Crystal	System	Functional	Remark	Result
melt-quenched amorphous O-Al-Si (25 at.% Al and 12.5 at.% Si, balance O)	C interstitial defect, mean value for the sites sampled	hybrid DFT (HSE06)	this method missed its lab check; a learned potential made the glass; HSE06 spreads holes too much in silica	vertical charge transition level above the VBM, charge +2 to +1 5.14 eV; E_c − E_vert(+2→+1) 0.59 eV; vertical charge transition level above the VBM, charge +1 to +2 0.39 eV; E_c − E_vert(+1→+2) 5.35 eV; vertical charge transition level above the VBM, charge +1 to 0 5.00 eV; E_c − E_vert(+1→0) 0.74 eV
melt-quenched amorphous O-Hf (33.3 at.% Hf, balance O)	substitutional Ru on the Hf site, mean value for the sites sampled	hybrid DFT (HSE06)	this method missed its lab check; a learned potential made the glass	vertical charge transition level above the VBM, charge 0 to -1 3.69 eV; E_c − E_vert(0→-1) 1.92 eV; vertical charge transition level above the VBM, charge -1 to 0 1.63 eV; E_c − E_vert(-1→0) 3.98 eV; vertical charge transition level above the VBM, charge -1 to -2 4.54 eV; E_c − E_vert(-1→-2) 1.07 eV
amorphous Al2O3	Hf on Al's site, mean over sites	hybrid DFT (HSE06)	this method missed its lab check; a learned potential made the glass	vertical charge transition level above the VBM, charge 0 to +1 3.31 eV; E_c − E_vert(0→+1) 2.15 eV; vertical charge transition level above the VBM, charge -1 to 0 2.97 eV; E_c − E_vert(-1→0) 2.49 eV
melt-quenched amorphous O-Hf-Si (16.7 at.% Hf and 16.7 at.% Si, balance O)	substitutional S on the O site, mean value for the sites sampled	hybrid DFT (HSE06)	this method missed its lab check; a learned potential made the glass; only 3 of 6 sites gave a value	vertical charge transition level above the VBM, charge +2 to +1 5.35 eV; E_c − E_vert(+2→+1) 0.54 eV
amorphous GeO2	S on O's site, mean over sites	hybrid DFT (HSE06)	this method missed its lab check; a learned potential made the glass; only 1 of 6 sites gave a value	vertical charge transition level above the VBM, charge +1 to +2 -0.89 eV; E_c − E_vert(+1→+2) 6.20 eV
melt-quenched amorphous O-La-Si (18.2 at.% La and 18.2 at.% Si, balance O)	substitutional Fe on the Si site, mean value for the sites sampled	hybrid DFT (HSE06)	this method missed its lab check; a learned potential made the glass	vertical charge transition level above the VBM, charge -1 to -2 5.38 eV; E_c − E_vert(-1→-2) 0.45 eV; vertical charge transition level above the VBM, charge -2 to -1 2.36 eV; E_c − E_vert(-2→-1) 3.48 eV; vertical charge transition level above the VBM, charge -3 to -2 3.87 eV; E_c − E_vert(-3→-2) 1.98 eV
melt-quenched amorphous O-La-Al (20 at.% La and 20 at.% Al, balance O)	substitutional C on the Al site, mean value for the sites sampled	hybrid DFT (HSE06)	this method missed its lab check; a learned potential made the glass; only 2 of 6 sites gave a value	vertical charge transition level above the VBM, charge 0 to -1 5.75 eV; E_c − E_vert(0→-1) -0.42 eV
melt-quenched amorphous O-Nb (28.6 at.% Nb, balance O)	substitutional Al on the Nb site, mean value for the sites sampled	hybrid DFT (HSE06)	this method missed its lab check; a learned potential made the glass	vertical charge transition level above the VBM, charge -1 to -2 3.19 eV; E_c − E_vert(-1→-2) 1.12 eV
amorphous Sc2O3	Y on Sc's site, mean over sites	hybrid DFT (HSE06)	this method missed its lab check; a learned potential made the glass; only 3 of 6 sites gave a value	vertical charge transition level above the VBM, charge +1 to 0 2.77 eV; E_c − E_vert(+1→0) 2.77 eV
melt-quenched amorphous O-W (25 at.% W, balance O)	substitutional Sb on the W site, mean value for the sites sampled	hybrid DFT (HSE06)	this method missed its lab check; a learned potential made the glass	vertical charge transition level above the VBM, charge 0 to -1 3.69 eV; E_c − E_vert(0→-1) 0.11 eV; vertical charge transition level above the VBM, charge -2 to -1 1.38 eV; E_c − E_vert(-2→-1) 2.41 eV; vertical charge transition level above the VBM, charge -3 to -2 0.74 eV; E_c − E_vert(-3→-2) 3.03 eV
melt-quenched amorphous O-Al-Mg (28.6 at.% Al and 14.3 at.% Mg, balance O)	Cu interstitial defect, mean value for the sites sampled	hybrid DFT (HSE06)	this method missed its lab check; a learned potential made the glass; only 2 of 6 sites gave a value	vertical charge transition level above the VBM, charge +2 to +3 -1.49 eV; E_c − E_vert(+2→+3) 6.56 eV
melt-quenched amorphous O-Hf-Si-N (18.2 at.% Hf, 18.2 at.% Si and 18.2 at.% N, balance O)	substitutional Zn on the Si site, mean value for the sites sampled	hybrid DFT (HSE06)	this method missed its lab check in oxides; a learned potential made the glass	vertical charge transition level above the VBM, charge -1 to -2 2.76 eV; E_c − E_vert(-1→-2) 1.58 eV